First-principles data

We ran r2SCAN+U on VSnTlF6 in P1 and found that its electron effective mass along the c axis is 11 mₑ.
We ran LDA on SnZnAgNaS4 in I-4 and found that its Voigt–Reuss–Hill shear modulus is 13.99 GPa, its isotropic Young's modulus in the Voigt–Reuss–Hill (VRH) scheme is 38.76 GPa, its Γ-point frequency of the computational cell's topmost phonon branch is 346.3 1/cm and its ν_VRH is 0.385.
We ran r2SCAN+rVV10 on Mg2TeSe in I-42d and found that its elastic constant C11 is 55.8 GPa, its elastic constant C12 is 38.6 GPa, its elastic constant C13 is 38.7 GPa, its elastic constant C33 is 55.4 GPa, its elastic constant C44 is 22.2 GPa and its elastic constant C66 is 21.7 GPa.
When WInO4 in Cmmm (at T = 300 K) is calculated with r2SCAN+U, the median heat-carrier speed in the least thermally conductive direction is 2.4 km/s and the median phonon scattering time for heat-carrying modes in the direction of poorest heat conduction is 17 ps.
When AlSrBaSbO6 in F-43m is calculated with diffusion Monte Carlo on cohesion (with LDA's fixed nodes), the DMC cohesive energy is 5.374 eV atom⁻¹.
We ran PBEsol on PtIr2Cu3 in P-6m2 (remark: without LO-TO splitting) and found that its top zone-centre optical mode is 242 1/cm.
When FeCo2MgCs3O8 in P-4 is calculated with HSE06, the magnetic moment per atom is 0.0 Bohr magnetons per atom.
We ran r2SCAN+rVV10 on a film of fcc Cu(100) on cubic YN(100) and found that its shortest interatomic distance across the interface is 2.06 Å and its interfacial dipole energy is 1.93 eV.
When neodymium niobate in I41/a (temperature: 300, grain: 20, mass of: Nd, mass: 244.0) is calculated with Boltzmann equation in PET-OMat, on a structure that the potential relaxed and DFT didn't, with Nd's mass set to 244, the κC/(κP + κC) at T = 300 K (MLIP-based phonon BTE, mass substitution on one element) is 9.86 %, the relative contribution of four-phonon processes to the scattering of heat-carrying modes at 300 K, from the Boltzmann transport equation with a machine-learned potential and one element's atomic mass modified is 3.9 %, the mean free path Λ50 at which the normalized cumulative κ_lat reaches 0.5 (BTE with an ML potential, one element's mass modified, T = 300 K) is 13.1 nm, the κL along a at 300 K (MLIP + BTE, one element's mass changed) is 3.95 W m⁻¹ K⁻¹, the b-axis lattice thermal conductivity κ_lat at 300 K with mass substitution on one element (machine-learned interatomic potential, phonon BTE) is 3.95 W m⁻¹ K⁻¹ and the MLIP-based κph parallel to c at 300 K from the Peierls–Boltzmann equation, with one element assigned a different atomic mass is 2.91 W m⁻¹ K⁻¹.
We ran r2SCAN on Sr2CuAu3Al4 in P-4m2 and found that its R at λ = 450 nm is 66 %, its R at λ = 550 nm is 65 %, its R at λ = 633 nm is 66 % and its R at λ = 650 nm is 66 %.
We ran r2SCAN on PdFe3P8 in P2/m and found that its saturation magnetic polarisation Js is 0.072 T and its spin polarisation P(EF) is 50 %.
When Cs3Rb5Te4 in Pm is calculated with r2SCAN, the formation energy from the elements is -1.2 eV atom⁻¹.
When InAg3 in P63/mmc is calculated with r2SCAN, the interband contribution to ε2 at 0.5 eV is 85, the interband contribution to ε2 at 0.75 eV is 33, the interband contribution to ε2 at 1 eV is 13, the interband contribution to ε2 at 1.25 eV is 7.4, the interband contribution to ε2 at 1.5 eV is 4.9 and the interband contribution to ε2 at 2 eV is 9.3.
When a neutral Sb antisite on the Al site in Al3Ti10Sb3 in P-62m (periodic cell with 32 atoms) is calculated with PBEsol, the density of electronic states g(E) within roughly 0.4 eV on either side of the Fermi level is 0.885 states/eV per atom.
When Mn2Cr3O12 in P21/c is calculated with HSE06, the highest Mn on-site moment magnitude within atom-centered spheres is 3.24 Bohr magnetons and the highest Cr on-site moment magnitude within atom-centered spheres is 0.10 Bohr magnetons.
When zinc aluminate spinel is calculated with LAK, the calculated lowest direct bandgap is 4.87 eV.